Calculated properties

Formula & Space group & Functional & Remark & Result \\
\hline
Y6OsI10 & P-1 & r²SCAN+rVV10 & - & net magnetic moment 0.00 μB per formula unit \\
GdSiO & R-3m & DFT-r2SCAN & - & total spin moment per formula unit 0.00 μB \\
Ca2LaPd & Pnma & DFT-r2SCAN & - & total spin moment 0.46 μB per formula unit \\
Cs4Li3F7 & P321 & DFT-r2SCAN & - & total spin moment 0.00 μB/formula unit \\
Na2BaS2 & P-3m1 & DFT-HSE06 & - & net magnetic moment 0.00 μB per formula unit \\
filled skutterudite LaRu4P12 & - & DFT-r2SCAN & - & total spin moment 0.00 μB per formula unit \\
K4NaCl5 & R-3m & r²SCAN+rVV10 & - & net magnetic moment 0.00 μB/formula unit \\
Tm5S7 & C2/m & r²SCAN+rVV10 & 4f moments left out & net moment 0.00 μB/formula unit \\
cubic barium stannate & - & DFT-r2SCAN & - & magnetic moment 0.00 μB/formula unit \\
MgZr3CN3 & Pm-3m & DFT-r2SCAN & - & magnetic moment 0.00 μB per formula unit \\
Pt3SnO8 & P2/m & DFT-HSE06 & - & net moment 0.00 μB/formula unit \\
beta-Ga2Se3 & Cc & r²SCANh & - & total magnetic moment per formula unit 0.00 μB \\
ZrFeAs & P-62m & DFT-r2SCAN & - & M_tot 0.00 μB per formula unit \\
Hf2TaVS4Se4 & C2/m & r²SCAN+rVV10 & another spin order may be lower & magnetic moment 2.00 μB/formula unit \\
Ru2Os2B3 & R3m & DFT-r2SCAN & - & magnetic moment 0.00 μB/formula unit \\
Ga2Ge3Bi5 & I4/mmm & r²SCAN+rVV10 & - & magnetic moment 0.00 μB per formula unit \\
Ca2VO3 & Immm & BLYP & - & net magnetic moment 0.00 μB per formula unit \\
nickel chromate & Cmcm & DFT-r2SCAN & - & net moment per formula unit 0.00 μB \\
CaRu3B2 & P6/mmm & DFT-r2SCAN & - & total magnetic moment 1.66 μB/formula unit \\
K4BaS3 & R-3m & DFT-r2SCAN & - & net magnetic moment 0.00 μB per formula unit \\
CoMn3Te4 & P-3m1 & DFT-PBE & not the ground state & magnetic moment 13.15 μB per formula unit \\
LuIrSe3 & R-3 & DFT-r2SCAN & - & net moment per formula unit 0.00 μB \\
Fe3Pt12Al & P4/mmm & DFT-HSE06 & other calculations of this phase find no net moment & net magnetic moment 6.67 μB per formula unit \\
Cs2BaSnTe4 & I-42m & DFT-r2SCAN & - & total magnetic moment 0.00 μB/formula unit \\